Calculated properties

Within r²SCAN, rhombohedral Fe2Co2Al (space group #166) is found to have a Fe 3d orbital occupancy per atom of 6.7, an E_F-referenced center of mass of the occupied Fe 3d partial DOS of -2.98 eV, a Co 3d orbital occupancy per atom of 7.8, an E_F-referenced center of mass of the occupied Co 3d partial DOS of -2.65 eV, an Al 3p orbital occupancy per atom of 2.8 and an E_F-referenced center of mass of the occupied Al 3p partial DOS of -3.98 eV.
rhombohedral Mn3GeO6 (space group #146) was studied in r2SCAN+U, where its Mn 3d orbital occupancy per atom equals 5.0, its normalized first moment of the occupied Mn 3d projected density of states about the VBM equals -3.31 eV, its Ge 4s orbital occupancy per atom equals 0.6, its normalized first moment of the occupied Ge 4s projected density of states about the VBM equals -8.62 eV, its Ge 4p orbital occupancy per atom equals 0.9 and its normalized first moment of the occupied Ge 4p projected density of states about the VBM equals -5.88 eV.
Within r²SCAN, monoclinic K3Bi2(AsO4)3 (space group #15) is found to have a K 3p orbital occupancy per atom of 6.0, a normalized first moment of the occupied K 3p projected density of states about the VBM of -11.40 eV, a Bi 6s orbital occupancy per atom of 1.8, a normalized first moment of the occupied Bi 6s projected density of states about the VBM of -7.87 eV, a Bi 6p orbital occupancy per atom of 1.2 and a normalized first moment of the occupied Bi 6p projected density of states about the VBM of -3.83 eV.
Within r²SCAN, monoclinic Y3ZnSn3 (space group #12) is found to have a Sn 5p orbital occupancy per atom of 3.1 and an E_F-referenced center of mass of the occupied Sn 5p partial DOS of -2.62 eV.
orthorhombic CaRhGe2 (space group #63) was studied in r²SCAN, where its Rh 4d orbital occupancy per atom equals 8.5, its E_F-referenced center of mass of the occupied Rh 4d partial DOS equals -2.82 eV, its Ge 4s orbital occupancy per atom equals 1.5, its E_F-referenced center of mass of the occupied Ge 4s partial DOS equals -8.69 eV, its Ge 4p orbital occupancy per atom equals 2.9 and its E_F-referenced center of mass of the occupied Ge 4p partial DOS equals -3.18 eV.
monoclinic Nd2MgRuO6 (space group #14) was studied in r²SCAN, where its Nd 5d orbital occupancy per atom equals 1.2, its normalized first moment of the occupied Nd 5d projected density of states about the VBM equals -4.52 eV, its Ru 4d orbital occupancy per atom equals 5.9, its normalized first moment of the occupied Ru 4d projected density of states about the VBM equals -4.03 eV, its O 2p orbital occupancy per atom equals 5.0 and its normalized first moment of the occupied O 2p projected density of states about the VBM equals -4.02 eV.
Within r²SCAN, orthorhombic Y3CuAu2Cd2In (space group #38) is found to have a Cd 4d orbital occupancy per atom of 9.9, an E_F-referenced center of mass of the occupied Cd 4d partial DOS of -8.98 eV, an In 5s orbital occupancy per atom of 1.3, an E_F-referenced center of mass of the occupied In 5s partial DOS of -5.83 eV, an In 5p orbital occupancy per atom of 2.7 and an E_F-referenced center of mass of the occupied In 5p partial DOS of -2.53 eV.
Within r²SCAN, cubic Zr7Ag (space group #225) is found to have a Zr 4d orbital occupancy per atom of 3.1, an E_F-referenced center of mass of the occupied Zr 4d partial DOS of -1.34 eV, an Ag 4d orbital occupancy per atom of 9.7 and an E_F-referenced center of mass of the occupied Ag 4d partial DOS of -4.98 eV.
C7H4OBr2 (space group P21/m) was studied in r2SCAN+rVV10, where its C 2p orbital occupancy per atom equals 2.7, its normalized first moment of the occupied C 2p projected density of states about the VBM equals -5.62 eV, its H 1s orbital occupancy per atom equals 0.7, its normalized first moment of the occupied H 1s projected density of states about the VBM equals -5.99 eV, its O 2p orbital occupancy per atom equals 4.6 and its normalized first moment of the occupied O 2p projected density of states about the VBM equals -3.32 eV.
cubic ScZrAl4 (space group #216) was studied in r²SCAN, where its Sc 3d orbital occupancy per atom equals 1.9, its E_F-referenced center of mass of the occupied Sc 3d partial DOS equals -1.55 eV, its Zr 4d orbital occupancy per atom equals 3.2, its E_F-referenced center of mass of the occupied Zr 4d partial DOS equals -1.63 eV, its Al 3p orbital occupancy per atom equals 2.3 and its E_F-referenced center of mass of the occupied Al 3p partial DOS equals -3.55 eV.
orthorhombic ErSi (erbium monosilicide) (space group #63) was studied in r²SCAN, where its Er 5d orbital occupancy per atom equals 2.2, its E_F-referenced center of mass of the occupied Er 5d partial DOS equals -2.30 eV, its Si 3p orbital occupancy per atom equals 2.9 and its E_F-referenced center of mass of the occupied Si 3p partial DOS equals -3.16 eV.
tetragonal Ba3EuBr8 (space group #139) was studied in r2SCAN+rVV10, where its Ba 5p orbital occupancy per atom equals 6.0, its normalized first moment of the occupied Ba 5p projected density of states about the VBM equals -14.31 eV, its Eu 5d orbital occupancy per atom equals 1.1, its Eu 4f orbital occupancy per atom equals 7.0, its normalized first moment of the occupied Eu 4f projected density of states about the VBM equals -0.08 eV and its Br 4p orbital occupancy per atom equals 5.7.
Within r²SCAN, tetragonal La5AgGa2 (space group #140) is found to have a Ga 4s orbital occupancy per atom of 1.1, an E_F-referenced center of mass of the occupied Ga 4s partial DOS of -5.98 eV, a Ga 4p orbital occupancy per atom of 2.1 and an E_F-referenced center of mass of the occupied Ga 4p partial DOS of -1.46 eV.
LaBO3 (space group Ama2) was studied in r²SCAN, where its La 5d orbital occupancy per atom equals 1.1, its normalized first moment of the occupied La 5d projected density of states about the VBM equals -3.04 eV, its La 4f orbital occupancy per atom equals 0.2, its normalized first moment of the occupied La 4f projected density of states about the VBM equals -1.90 eV, its B 2p orbital occupancy per atom equals 1.0 and its normalized first moment of the occupied B 2p projected density of states about the VBM equals -4.21 eV.
Within r²SCAN, tetragonal Y2ZrInN (space group #123) is found to have an Y 4d orbital occupancy per atom of 1.9, an E_F-referenced center of mass of the occupied Y 4d partial DOS of -2.33 eV, a Zr 4d orbital occupancy per atom of 2.8, an E_F-referenced center of mass of the occupied Zr 4d partial DOS of -2.03 eV, an In 5s orbital occupancy per atom of 1.1 and an E_F-referenced center of mass of the occupied In 5s partial DOS of -6.12 eV.
Within r²SCAN, rhombohedral AgAuSn (space group #166) is found to have a Sn 5p orbital occupancy per atom of 2.8 and an E_F-referenced center of mass of the occupied Sn 5p partial DOS of -3.16 eV.
hexagonal ScMo2 (space group #194) was studied in r²SCAN, where its Sc 3d orbital occupancy per atom equals 1.7, its E_F-referenced center of mass of the occupied Sc 3d partial DOS equals -1.29 eV, its Mo 4d orbital occupancy per atom equals 5.3 and its E_F-referenced center of mass of the occupied Mo 4d partial DOS equals -2.01 eV.
monoclinic La3NiPt (space group #12) was studied in r²SCAN, where its Pt 5d orbital occupancy per atom equals 8.9 and its E_F-referenced center of mass of the occupied Pt 5d partial DOS equals -3.57 eV.
Ca3ScAl8 (space group R3m) was studied in r²SCAN, where its Sc 3d orbital occupancy per atom equals 1.9, its E_F-referenced center of mass of the occupied Sc 3d partial DOS equals -1.39 eV, its Al 3p orbital occupancy per atom equals 2.5 and its E_F-referenced center of mass of the occupied Al 3p partial DOS equals -2.97 eV.
Within r2SCAN+rVV10, rhombohedral YAgTeS (space group #166) is found to have an Ag 4d orbital occupancy per atom of 9.9, a normalized first moment of the occupied Ag 4d projected density of states about the VBM of -3.90 eV, an Y 4d orbital occupancy per atom of 1.8, a Te 5s orbital occupancy per atom of 1.8, a normalized first moment of the occupied Te 5s projected density of states about the VBM of -11.03 eV and a Te 5p orbital occupancy per atom of 4.8.
tetragonal Ac2CuAlO6 (space group #123) was studied in r²SCAN, where its Cu 3d orbital occupancy per atom equals 8.9, its normalized first moment of the occupied Cu 3d projected density of states about the VBM equals -3.74 eV, its Al 3p orbital occupancy per atom equals 0.6, its normalized first moment of the occupied Al 3p projected density of states about the VBM equals -4.22 eV, its Ac 6d orbital occupancy per atom equals 1.0 and its normalized first moment of the occupied Ac 6d projected density of states about the VBM equals -2.99 eV.
Within r2SCAN+U, monoclinic Li2MnAlO4 (space group #14) is found to have a Mn 3d orbital occupancy per atom of 5.0, a normalized first moment of the occupied Mn 3d projected density of states about the VBM of -3.11 eV, an Al 3p orbital occupancy per atom of 0.7, a normalized first moment of the occupied Al 3p projected density of states about the VBM of -4.18 eV, an O 2p orbital occupancy per atom of 5.2 and a normalized first moment of the occupied O 2p projected density of states about the VBM of -2.97 eV.
Within r2SCAN+U, triclinic Ni2CoV3(PO4)6 (space group #1) is found to have a Ni 3d orbital occupancy per atom of 8.2, a normalized first moment of the occupied Ni 3d projected density of states about the VBM of -4.23 eV, a Co 3d orbital occupancy per atom of 7.1, a normalized first moment of the occupied Co 3d projected density of states about the VBM of -2.22 eV, a V 3d orbital occupancy per atom of 2.9 and a normalized first moment of the occupied V 3d projected density of states about the VBM of -4.28 eV.
PdC10N2H8I2Cl2 (space group P-1) was studied in r2SCAN+rVV10, where its N 2p orbital occupancy per atom equals 3.4, its normalized first moment of the occupied N 2p projected density of states about the VBM equals -5.61 eV, its H 1s orbital occupancy per atom equals 0.7, its normalized first moment of the occupied H 1s projected density of states about the VBM equals -6.62 eV, its Pd 4d orbital occupancy per atom equals 8.7 and its normalized first moment of the occupied Pd 4d projected density of states about the VBM equals -1.75 eV.
Within r2SCAN+U, In2GaNpCl6 (space group R3) is found to have an In 5s orbital occupancy per atom of 1.9, a normalized first moment of the occupied In 5s projected density of states about the VBM of -2.56 eV, an In 5p orbital occupancy per atom of 0.7, a Ga 4s orbital occupancy per atom of 1.9, a normalized first moment of the occupied Ga 4s projected density of states about the VBM of -3.36 eV and a Ga 4p orbital occupancy per atom of 0.8.
Within r2SCAN+U, Pb2Mn3(HPO4)2(PO4)2 (space group P21/c) is found to have a H 1s orbital occupancy per atom of 0.4, a normalized first moment of the occupied H 1s projected density of states about the VBM of -9.15 eV, a P 3p orbital occupancy per atom of 1.1, a normalized first moment of the occupied P 3p projected density of states about the VBM of -6.20 eV, an O 2p orbital occupancy per atom of 5.1 and a normalized first moment of the occupied O 2p projected density of states about the VBM of -4.05 eV.
cubic AuGaGe (space group #216) was studied in r²SCAN, where its Ge 4s orbital occupancy per atom equals 1.6, its E_F-referenced center of mass of the occupied Ge 4s partial DOS equals -8.35 eV, its Ge 4p orbital occupancy per atom equals 2.6 and its E_F-referenced center of mass of the occupied Ge 4p partial DOS equals -3.93 eV.
orthorhombic SrRh2Al5 (space group #71) was studied in r²SCAN, where its Rh 4d orbital occupancy per atom equals 8.6, its E_F-referenced center of mass of the occupied Rh 4d partial DOS equals -3.02 eV, its Al 3p orbital occupancy per atom equals 2.1 and its E_F-referenced center of mass of the occupied Al 3p partial DOS equals -3.19 eV.
Sc4Bi2PSe (space group P2/m) was studied in r²SCAN, where its P 3p orbital occupancy per atom equals 4.2, its E_F-referenced center of mass of the occupied P 3p partial DOS equals -3.47 eV, its Se 4p orbital occupancy per atom equals 4.8 and its E_F-referenced center of mass of the occupied Se 4p partial DOS equals -4.96 eV.
Within r²SCAN, rhombohedral Ag3Sc3AlSe8 (space group #166) is found to have an Ag 4d orbital occupancy per atom of 9.8, an E_F-referenced center of mass of the occupied Ag 4d partial DOS of -3.22 eV, a Sc 3d orbital occupancy per atom of 1.6, an Al 3p orbital occupancy per atom of 1.8, a Se 4p orbital occupancy per atom of 4.8 and an E_F-referenced center of mass of the occupied Se 4p partial DOS of -2.41 eV.
Within r²SCAN, KEu2Si4O10F (space group P21/c) is found to have a Si 3p orbital occupancy per atom of 0.8, a normalized first moment of the occupied Si 3p projected density of states about the VBM of -9.30 eV, an O 2p orbital occupancy per atom of 4.7, a normalized first moment of the occupied O 2p projected density of states about the VBM of -7.40 eV, a F 2p orbital occupancy per atom of 5.6 and a normalized first moment of the occupied F 2p projected density of states about the VBM of -6.91 eV.
tetragonal Ca2IrAuN (space group #123) was studied in r²SCAN, where its Ir 5d orbital occupancy per atom equals 7.8, its E_F-referenced center of mass of the occupied Ir 5d partial DOS equals -3.01 eV, its Au 5d orbital occupancy per atom equals 9.9, its E_F-referenced center of mass of the occupied Au 5d partial DOS equals -4.51 eV, its N 2p orbital occupancy per atom equals 4.4 and its E_F-referenced center of mass of the occupied N 2p partial DOS equals -5.34 eV.